[GGA-PBEsol] tetragonal HfTaAu [P4/nmm, No. 129]: volume of the unit cell = 110.5 Å³, number of formula units Z = 2
[HSE06+D3(BJ)] tetragonal CaBi4O6Br2 [I4/mmm, No. 139]: volume of the unit cell = 456.9 Å³, number of atoms in the cell = 26, volume per atom = 17.57 Å³